DFT results

With r²SCAN, we obtain for hexagonal CaZrCu4Al2 (space group P-6m2, no. 187) a L* value of 75, a CIELAB a* of -1, a b* (CIELAB color) of 0.00 and a C* value in CIELAB color space of 1.
Calculations on the (100) surface of MgZn2S3 (space group Cmc21) with r²SCAN (remark: on (100), next to S and Zn) yield a H2 dissociation barrier relative to the adsorbed molecule at the r2SCAN level of 1.20 eV, an energy barrier for dissociating gaseous H2 on the surface (r²SCAN) of 1.135 eV, an adsorption energy ΔE_ads of H2 dissociated into neighboring fragments, calculated with r2SCAN of 0.89 eV and a transition-state (TS) energy for H2 splitting at the r2SCAN level of 1.13 eV.
Calculations on rhombohedral CeAgTeSe (space group R-3m, no. 166) with r2SCAN+rVV10 yield a ΔE to next VB (same spin) of 0.05 eV.
With r²SCAN, we obtain for BaCaMg2Pd (space group P4/mmm) a calcium electric field gradient (V_zz) of -4.48 ×10²¹ V/m², an asymmetry parameter of the electric field gradient at Ca of 0.00, a size of the Ca NMR quadrupolar coupling C_Q of 4.42 MHz and a frequency of the uppermost Ca NQR line of 0.947 MHz.